DFT results

Calculations on the (100) face of β-B$_2$O$_3$ (O-terminated, with B beneath) with DFT (r2SCAN) yield an out-of-plane displacement of outer oxygen atoms (positive away from the slab centre) of 0.07 angstrom.